Formula; Symmetry; System; Theory; Remark; Result
Br2Cl6Hf; C2/c; -; r2SCAN+rVV10; -; "energy above the convex hull 41 meV/atom; cohesion energy 3.17 eV atom⁻¹; ρ 3.48 g/cm³; heat of formation with spin-orbit effects included -1.222 eV atom⁻¹"
Ir2Y2Zr3; C2/m; -; r2SCAN; -; "average QTAIM charge of Y 1.43 e; average QTAIM charge of Zr 0.82 e; average QTAIM charge of Ir -2.66 e"
Fe5Si3O12; Cc; -; r2SCAN+U shifted to the HSE06 gap; -; "RI at 589 nm (3° from the c axis) 2.01; n(589 nm) at 47° from the a axis 2.02; n (λ = 589 nm, E at 33° to b) 2.03"
Ni3Pt4Ga; I4/mmm; (001) surface; LDA; -; surface energy σ 2.34 J m⁻²
MnO7P2V; C2; -; r2SCAN+U; -; "effective density of states in the valence band at room temperature 1.2e+21 cm^-3; E(VB) − E(VB−1) in the spin channel of the valence-band maximum 0.00 eV; energy distance to the opposite-spin VBM 1.81 eV"
Br5IInNa2Sb; P1; -; r2SCAN; -; "directional harmonic mean hole mass ⟨1/mh*⟩⁻¹ 0.532 m_e; ω_max(Γ) of the simulation cell 166.5 1/cm; alloy formation enthalpy from the R3 parent compounds Na2InSbI6 and Na2InSbBr6 5.858 meV/atom"
GaInS2Se; Cmc21; 300 K; r2SCAN+rVV10; -; "frequency below which phonons contribute 50% of κL 36 1/cm; frequency below which phonons contribute 90% of κL 96 1/cm"
BaMn2Co4As4; I4/mmm; -; r2SCAN; -; bulk modulus B 90 GPa
MnPtZn2; Fm-3m; -; r2SCAN; -; "site-resolved magnetic moment (Mn) 3.91 μB; site-resolved magnetic moment (Pt) 0.10 μB; site-resolved magnetic moment (Zn) -0.04 μB"
vacancy-ordered double perovskite Cs2I6Zr; -; -; PBEsol; -; lowest Γ-point phonon frequency excluding acoustic modes (imaginary reported as negative) 13.60 1/cm
Cs2SnBr2Cl2; I4/mmm; -; r2SCAN+rVV10; -; cell volume per atom 38.7 A^3/atom
In2SeTe2; Cc; temperature: 600, bands: hse06, carriers: electrons, doping: 19; AMSET without the carriers' screening of phonons (r2SCAN's bands fitted to HSE06's, with spin-orbit coupling); -; "thermoelectric power from AMSET for 10¹⁹ electrons/cm³ at 600 K -174 uV/K; (S²σ)_max (n-type, T = 600 K, AMSET) 5.8 μW/(cm K²); peak n-type thermoelectric power factor S²σ at 600 K along the most favorable axis, from AMSET 19.3 μW/(cm K²); AMSET peak σS² along the most favourable axis divided by σS² along the least favourable axis at equal n-type doping and 600 K 2.9; ZT at optimal n-type doping (T = 600 K, assumed κL) 0.21"
La2Ir2AlGa2; Cm; -; optB88-vdW; -; "mean density of states in a window of roughly ±0.4 eV centred on EF 0.614 states/eV per atom; alloy formation enthalpy from the C2/m parent compounds La2Ir2Al3 and La2Ir2Ga3 7.312 meV/atom"
CsTlBe2F8; C2/m; -; HSE06; -; computed band gap Eg 5.36 eV
CuF6Pt; R-3; ε_[0001] = +2%, uniaxial; SevenNet-0 (machine-learned potential); -; lowest Γ-point phonon frequency excluding acoustic modes (imaginary reported as negative) 94.45 1/cm
HgSe4SnTl2; I-42m; -; r2SCAN and r2SCAN+rVV10; -; "refractive index for light polarized perpendicular to the c axis 2.964; refractive index for light polarized along the c axis 3.197"
Ce3Cr2N6; I4/mmm; -; r2SCAN; -; cell volume per atom 12.5 A^3/atom
GeNiRh2; P4/mmm; -; HSE06; -; formation energy from the elements -0.37 eV atom⁻¹
cubic PtSn2(110)/tetragonal SnO2(100); -; -; r2SCAN+rVV10; this method failed a lab check: work of separation; ideal work of separation 1.24 J m⁻²
AuGaTi; P63/mmc; -; r2SCAN; -; worst-axis ρ0λ 26.4 ×10⁻¹⁶ Ω m²
fcc Al(111)/hexagonal NiAs(10-10); -; -; r2SCAN+rVV10; -; "ideal work of separation 1.76 J m⁻²; closest atomic contact across the interface 2.48 angstrom; contact potential difference Φ(Al) − Φ(NiAs) -0.805 eV"
B2BeCaO5; P21/c; -; r2SCAN; -; average electron effective mass 0.98 m_e
La8CoAu2; C2/m; -; r2SCAN; -; "mean atoms-in-molecules (AIM) basin volume for La 32.9 Å3; mean atoms-in-molecules (AIM) basin volume for Co 25.5 Å3; mean atoms-in-molecules (AIM) basin volume for Au 35.0 Å3"
BeCsO4P; Pnma; -; r2SCAN; -; "mean atoms-in-molecules (AIM) basin volume for Cs 33.3 Å3; mean atoms-in-molecules (AIM) basin volume for Be 1.4 Å3; mean atoms-in-molecules (AIM) basin volume for P 2.6 Å3; mean atoms-in-molecules (AIM) basin volume for O 15.4 Å3"
NbPRh; P-62m; -; r2SCAN; -; "wavelength at the reflectance minimum 420 nm; reflectance at the dip 46 %"
TaNbIr2Ge2; Pm; -; HSE06; -; computed band gap Eg 1.39 eV
Ag2GeO3; Cmc21; electron carriers; r2SCAN with spin–orbit coupling; The undoped crystal's own electrons and holes change the coefficient by 10 μV/K or more up to 10¹⁸ per cm³ at 300 K, up to 10¹⁹ at 600 K and up to 10¹⁹ at 900 K, and the second set's often at heavier doping and lower temperature too. Those values hang on the gap, and on giving electrons and holes the same relaxation time. r2SCAN usually makes a gap too narrow. HSE06 gives these bands a gap of 1.18 eV; "absolute Seebeck coefficient S(T = 300 K) at doping level N = 1e+18 cm⁻³ -342 uV/K; absolute Seebeck coefficient S(T = 300 K) at doping level N = 1e+19 cm⁻³ -173 uV/K; absolute Seebeck coefficient S(T = 300 K) at doping level N = 1e+20 cm⁻³ -52 uV/K"
In2Mg4N; I41/amd; (110)-oriented surface, 6.2 Å slab; MACE-MPA-0 (machine-learned potential); -; surface energy σ 0.82 J m⁻²
C20H30N8O8; P-1; -; r2SCAN+rVV10; -; "effective hole mass mh parallel to [1−10] 1.2 m_e; hole effective mass along a direction 15° from [110] 3.9 m_e"
L10 FeNi; P4/mmm; -; r2SCAN; -; Fermi-level density of states 0.61 per eV per atom
Ba4In3Pt2; C2/m; -; r2SCAN; -; "mean atoms-in-molecules (AIM) basin volume for Ba 34.6 Å3; mean atoms-in-molecules (AIM) basin volume for Pt 31.3 Å3; mean atoms-in-molecules (AIM) basin volume for In 34.5 Å3"
Ag3TiSe4; P-43m; -; r2SCAN+rVV10; -; "shear elastic modulus 5.5 GPa; elastic modulus (E) 15.2 GPa; Poisson's ratio (μ) 0.39; ρ 4.91 g/cm³; bulk modulus under hydrostatic loading 24.0 GPa; elastic anisotropy (universal index) 5.3"